Calculated properties

Within DFT-r2SCAN, Y2Mg3Ga4 (space group Cmce) is found to have a width of hyperbolic range of 0.00 eV and a mean interband ε2 from 800 to 2500 nm of 47.